DFT results

formula, functional, density [g/cm³], number density [atoms/nm³], mean coordination of the cations
"amorphous SiYOxNy (Si:Y = 57:43, O:N = 71:29)", a learned potential, 3.882, 76.438, 5.120